Computed values

## MgS3Zn2 (space group Cmc2_1, No. 36)
first-order quasi-harmonic phonons in HSE06 (with r²SCAN's k-mesh correction) results
HSE06 bulk modulus (Reuss average) at room temperature: 67.3 GPa
mean αL (HSE06, 300–1000 K): 7.5 ppm/K
orientationally averaged CLTE at room temperature calculated with HSE06: 6.5 ppm/K
thermodynamic Grüneisen parameter at room temperature calculated with the HSE06 hybrid functional: 0.75
HSE06 isobaric heat capacity at room temperature: 135.0 J/(mol K)
rate of pressure rise with temperature at constant volume (HSE06, 300 K): 1.33 MPa/K

## Zn3BeSi2O8 (space group R3)
first-order quasi-harmonic phonons in HSE06 (with r²SCAN's k-mesh correction) results
HSE06 bulk modulus (Reuss average) at room temperature: 140.0 GPa
mean αL (HSE06, 300–1000 K): 4.0 ppm/K
orientationally averaged CLTE at room temperature calculated with HSE06: 2.3 ppm/K
thermodynamic Grüneisen parameter at room temperature calculated with the HSE06 hybrid functional: 0.39
HSE06 isobaric heat capacity at room temperature: 234 J/(mol K)
rate of pressure rise with temperature at constant volume (HSE06, 300 K): 0.95 MPa/K

## ZnAl2Te4 (space group I-4)
first-order quasi-harmonic phonons in HSE06 (with r²SCAN's k-mesh correction) results
HSE06 bulk modulus (Reuss average) at room temperature: 31.3 GPa
orientationally averaged CLTE at room temperature calculated with HSE06: 8.7 ppm/K
thermodynamic Grüneisen parameter at room temperature calculated with the HSE06 hybrid functional: 0.67
HSE06 isobaric heat capacity at room temperature: 164.5 J/(mol K)
rate of pressure rise with temperature at constant volume (HSE06, 300 K): 0.83 MPa/K
mean atomic volume at room temperature from the HSE06 hybrid functional with lattice vibrations included: 31.38 Å^3/atom

## AlSiCN (space group P3m1)
first-order quasi-harmonic phonons in HSE06 (with r²SCAN's k-mesh correction) results
HSE06 bulk modulus (Reuss average) at room temperature: 214.3 GPa
mean αL (HSE06, 300–1000 K): 4.4 ppm/K
orientationally averaged CLTE at room temperature calculated with HSE06: 2.6 ppm/K
thermodynamic Grüneisen parameter at room temperature calculated with the HSE06 hybrid functional: 0.75
HSE06 isobaric heat capacity at room temperature: 56.8 J/(mol K)
rate of pressure rise with temperature at constant volume (HSE06, 300 K): 1.69 MPa/K